DFT results

compound, symmetry, case, functional, longest center-to-vertex distance in the Pd coordination polyhedron [Å], out-of-plane strain ε_⊥ for the (100) orientation [%]
SrPdPt₂O₆, Cmmm, +3% (100) biaxial strain, r²SCAN, 2.048, -2.270